DFT results

CaLiSn [I4/mmm] / WC / unit cell volume (Z = 4) 307.0 Å³
HfTa2Se6 [C2/m] / rVV10 / unit cell volume 425.7 Å³ / number of atoms in the cell 18
Pb2SeTe [Pmn21] / rev-vdW-DF2 / unit cell volume 257.3 Å³ / number of atoms in the cell 8
HfZrS2Se2 [Cm] / r2SCAN+D3(BJ) / unit cell volume 286.3 Å³ / number of formula units Z 2